DFT results

[r2SCAN with HSE06 band edges] double perovskite Sr2DyNbO6, zirconium-on-dysprosium substitution (Zr_{Dy}) (remark: further charges may be stable): emission FWHM at 300 K for hole capture in charge state 0 = 0.60 eV
[r2SCAN with HSE06 band edges] Ba3 Lu4 O9 (R3, No. 146), oxygen vacancy (V_{O}), site 9b at 0.0 0.54 0.58 (remark: further charges may be stable): emission FWHM at 300 K for hole capture in charge state +1 = 0.58 eV
[r2SCAN+rVV10 with HSE06 band edges] I2 O6 S1 (C2/c, No. 15), carbon-on-oxygen substitution (C_{O}), site 8f at 0.02 0.36 0.15 (remark: further charges may be stable): PL FWHM (300 K, electron capture, initial charge 0) = 0.47 eV
[r2SCAN with HSE06 band edges] Al1 Ga1 O4 Zn1 (Imma, No. 74), hydrogen interstitial (H_{i}): emission FWHM at 300 K for hole capture in charge state -1 = 0.68 eV
[r2SCAN with HSE06 band edges] cubic antiperovskite Na3OCl, selenium-on-chlorine substitution (Se_{Cl}) (remark: further charges may be stable): PL FWHM (300 K, electron capture, initial charge 0) = 0.56 eV
[r2SCAN with HSE06 band edges] ordered Ga0.5Al0.5N (P3m1, No. 156), nitrogen vacancy (V_{N}), site 1b at 1/3 2/3 0.87: emission FWHM at 300 K for hole capture in charge state 0 = 0.54 eV
[r2SCAN with HSE06 band edges] F6 Hf1 Li2 (P-31m, No. 162), europium-on-lithium substitution (Eu_{Li}): emission FWHM at 300 K for hole capture in charge state +1 = 0.76 eV
[r2SCAN with HSE06 band edges] orthorhombic CaZrO3 (Pnma, No. 62), aluminum-on-zirconium substitution (Al_{Zr}) (remark: further charges may be stable): PL FWHM (300 K, electron capture, initial charge 0) = 0.72 eV
[r2SCAN with HSE06 band edges] Co3 O6 Y1 (C2/m, No. 12), vanadium-on-cobalt substitution, site 4h at 0 0.17 0.5: emission FWHM at 300 K for hole capture in charge state 0 = 0.42 eV
[r2SCAN with HSE06 band edges] wolframite-type ScTaO4, oxygen vacancy (V_{O}), site 4g at 0.28 0.39 0.06 (remark: further charges may be stable): emission FWHM at 300 K for hole capture in charge state +1 = 0.70 eV
[r2SCAN with HSE06 band edges] La4 O12 Zr3 (P1, No. 1), nitrogen-on-oxygen substitution (N_{O}), site 1a at 0.66 0.49 0.18: PL FWHM (300 K, electron capture, initial charge 0) = 0.69 eV
[r2SCAN with HSE06 band edges] Mo3 O12 Y2 (P-42_1m, No. 113), fluorine-on-oxygen substitution (F_{O}), site 8f at 0.04 0.81 0.1: emission FWHM at 300 K for hole capture in charge state 0 = 0.76 eV
[HSE] 4H-SiC (P6_3mc, No. 186), barium-on-silicon substitution (Ba_{Si}), site 2a at 0 0 0: PL FWHM (300 K, electron capture, initial charge 0) = 0.41 eV
[r2SCAN+rVV10 with HSE06 band edges] In1 Li1 Mg2 Se4 (Pmn2_1, No. 31), zinc-on-indium substitution (Zn_{In}) (remark: further charges may be stable): PL FWHM (300 K, electron capture, initial charge 0) = 0.47 eV
[r2SCAN+rVV10 with HSE06 band edges] As1 In1 S3 (Cmc2_1, No. 36), antisite sulfur on the arsenic sublattice (S_{As}): PL FWHM (300 K, electron capture, initial charge 0) = 0.33 eV
[r2SCAN with HSE06 band edges] O6 Sr3 W1 (R-3, No. 148), lanthanum-on-strontium substitution (La_{Sr}) (remark: further charges may be stable): emission FWHM at 300 K for hole capture in charge state 0 = 0.68 eV